[hybrid DFT (HSE06)] NiSO₃·6H₂O (space group R3, #146): calculated band gap = 5.68 eV
[LAK] Li2AgAl3Te6 (space group P31m): calculated band gap = 0.87 eV
[hybrid DFT (HSE06)] H8As2ClF (space group F-43m): calculated band gap = 6.18 eV
[hybrid DFT (HSE06)] IrNi₃Rh₃W (space group P-4m2, #115): calculated band gap = 0.00 eV
[HISS] TaNbCrFe (space group P4mm), (110) surface, 8.6 Å film: calculated band gap = 0.00 eV
[hybrid DFT (HSE06)] YRuBeB (space group Pna21): calculated band gap = 0.42 eV
[HSE03] Cl₆Rb₃Y (space group R-3, #148): calculated band gap = 6.21 eV
[hybrid DFT (HSE06)] Sr3Te2S (space group I4/mmm): calculated band gap = 2.50 eV
[DFT-PBEsol] AlNbRu₂ (space group Fm-3m, #225), +1.5% uniaxial strain along [111]: calculated band gap = 0.00 eV
[sX-LDA] GaO₃Sb (space group Pnma, #62): calculated band gap = 3.04 eV
[hybrid DFT (HSE06)] CoMg₂O₆W (space group P2₁/c, #14): calculated band gap = 3.56 eV
[HSE06+D3] SbSe2 (space group C2/m), +2% biaxial strain in the (001) plane: calculated band gap = 1.35 eV